DFT results

1. La$_{3}$Ta$_{3}$N$_{8}$ (P2$_{1}$/c, #14): r²SCAN magnetic moment 0.00 μB/formula unit
2. VBrCl (P3m1, #156): HSE06+D3(BJ) (remark: not the ground state) magnetic moment 3.0 μB per formula unit
3. Er3NiCu2Al3 (P-62m): r²SCAN (remark: 4f moments left out) total spin moment per formula unit 0.00 μB
4. Cr$_{3}$GaC (Cmcm, #63): GGA-PBEsol (remark: doubtful; other calculations of this phase find no net moment) total magnetization per formula unit 0.53 μ_B
5. Mg$_{2}$Cu$_{2}$BeSi (Ama2, #40): r²SCAN total spin moment per formula unit 0.00 μB
6. Li$_{2}$ReCl$_{6}$ (R$\bar{3}$, #148): r2SCAN+D3(BJ) (remark: other calculations of this phase find no net moment) total moment μ$_{tot}$ 3.00 μB per formula unit
7. CuMgCdInSe$_{4}$ (I$\bar{4}$, #82): r2SCAN+rVV10 net moment 0.00 μB/formula unit
8. Mg$_{2}$SnGeP$_{4}$ (I$\bar{4}$, #82): r2SCAN+rVV10 total spin moment 0.00 μB/formula unit
9. MnFePd2Ni4 (P4/mmm): optB88-vdW (remark: another spin order may be lower) total spin moment per formula unit 9.57 μB
10. AuVCl$_{6}$ (P$\bar{1}$, #2): r2SCAN+U+rVV10 total spin moment per formula unit 0.00 μB
11. Zr$_{5}$Cr (P4/mmm, #123): r²SCAN net magnetic moment 0.00 μB/formula unit
12. SiAsS (P2/m, #10): HSE06+D3 magnetic moment 0.00 μB/formula unit
13. In15BSbAs15 (R3m): HSEsol magnetic moment 0.00 μB/formula unit
14. TiCd (P4/nmm): GGA-PBE magnetic moment per formula unit 0.00 μB
15. rock-salt YSe (Fm-3m): r2SCAN+rVV10 net moment 0.00 μB/formula unit
16. Ca$_{2}$MnO$_{3}$ (Immm, #71): r²SCAN total magnetic moment 0.00 μB/formula unit